Computed values

At the PBEsol level, an ultrathin sheet of NbSSe shows a DOS within ~0.2 eV of E<sub>F</sub> of 0.896 states/eV per atom.
At the r2SCAN level, rocksalt ScSb (Fm-3m) (at 4.5 GPa) shows a DOS within ~0.2 eV of E<sub>F</sub> of 0.147 states/eV per atom.
According to PBE, Hf2CP (P-3m1) has a DOS within ~0.2 eV of E<sub>F</sub> of 0.514 states/eV per atom, an average electron speed at the Fermi level of 3.377 10⁵ m/s, a Hill-averaged shear modulus G<sub>H</sub> of 85.35 GPa, an isotropic Young's modulus in the Voigt–Reuss–Hill (VRH) scheme of 221.3 GPa, a C11 of 328.3 GPa and a C12 of 110.5 GPa.
At the PBEsol level, TaZrC2 (P-6m2) shows a DOS within ~0.2 eV of E<sub>F</sub> of 0.704 states/eV per atom, an average electron speed at the Fermi level of 3.167 10⁵ m/s, an intraband plasma frequency ω<sub>p</sub> (isotropic average) of 4.289 eV, an ω<sub>p</sub> (basal plane) of 4.316 eV, a c-axis unscreened plasma energy of 4.236 eV and a bulk resistivity × MFP, directional mean of 9.391 10⁻¹⁶ Ω m².